Calculations on La2MnInSe5 in Cmc2_1 with r²SCAN+rVV10 yield a volume scaling exponent of the magnetic moment of 0.41 and a bulk modulus of 56.4 GPa.
Calculations on InGaO3 in Cmc2_1 (uniaxial strain ∥ [100]: +1.5%, transverse dimensions constant) with rVV10 yield a softest optical mode frequency at q = 0 (negative if unstable) of 69.88 cm-1.
Calculations on CsAlP2Se3S4 in C2 with r²SCAN+rVV10 yield a hole effective mass along a direction 2° from [101] of 0.50 m_e, a b-axis hole mass m_h,b of 1.6 m_e and a hole effective mass along a direction 16° from [10−1] of 6.4 m_e.
With DFT (PBEsol), we obtain for an Y6Ga2N(100) slab in Fm-3m a surface formation energy of 1.08 J m-2.
Calculations on Li3UO4 in I4/mmm (+3% uniaxial strain along [100]) with HISS yield a largest local magnetic moment (spin contribution) of 0.805 μB, an E_strain of 5.469 meV atom⁻¹ and a uniaxial stress (tension positive) of 5.400 GPa.
Calculations on Hf2ZrGe in Cmcm with DFT (r2SCAN) yield an intensity reflection coefficient at 450 nm of 49 %, an intensity reflection coefficient at 550 nm of 52 %, an intensity reflection coefficient at 633 nm of 57 % and an intensity reflection coefficient at 650 nm of 57 %.
With PET-OMat-S (machine-learned potential), we obtain for Ti2VC3 in Immm a softest optical mode frequency at q = 0 (negative if unstable) of 220.6 cm-1.
With r²SCAN+U, we obtain for MgFeCrO4 in Imma a number of 3d electrons per iron atom in filled states of 5.6, a mean energy of the filled iron 3d states measured from the valence band edge of -6.36 eV, a number of 3d electrons per chromium atom in filled states of 4.1, a mean energy of the filled chromium 3d states measured from the valence band edge of -2.38 eV, a number of 2p electrons per oxygen atom in filled states of 5.2 and a mean energy of the filled oxygen 2p states measured from the valence band edge of -3.61 eV.
With r²SCAN + SOC, we obtain for Na2ZrGeTe4 in P2/m a r2SCAN band gap with spin-orbit coupling of 0.21 eV.
With DFT (r2SCAN), we obtain for silver orthogermanate in P-1 an energy above hull (E_hull) of 17 meV atom⁻¹, a cohesive energy of the solid of 3.67 eV/atom and a ρ_calc of 7.21 g/cm^3.
Calculations on the O self-interstitial in indium gallium zinc oxide in R3m (growth conditions most conducive to defect formation) with r²SCAN with HSE06 band edges yield a defect formation energy at the valence band maximum (q = +2) of 2.68 eV, a defect formation energy at the valence band maximum (q = +1) of 1.68 eV, a defect formation energy at the valence band maximum (q = 0) of 2.91 eV and a defect formation energy at the valence band maximum (q = -2) of 8.13 eV.
Calculations on Y12Ni5Sn in Immm with DFT (r2SCAN) yield a calculated band gap of 0.00 eV.
Calculations on IrWO4 in I4_1md (-1.6% uniaxial strain parallel to [100]) with DFT (PBEsol) yield a calculated band gap of 0.00 eV.
With PBEsol+DMFT, we obtain for a Si-for-Sb substitution in Mn2Ni9Sb in P4/mmm (1 of 4 replaced) a largest screened d-shell local moment in the paramagnetic phase of 3.411 μB and a largest unscreened (instantaneous) d-shell local moment of 3.599 μB.
With DFT (PBEsol), we obtain for Cu2HfSSe2 in C2/m a formation enthalpy of -0.79 eV/atom.
With DFT (r2SCAN), we obtain for CuMnSe2 in P-4m2 an avg. Bader charge (Cu) of 0.50 e, an avg. Bader charge (Mn) of 1.13 e and an avg. Bader charge (Se) of -0.81 e.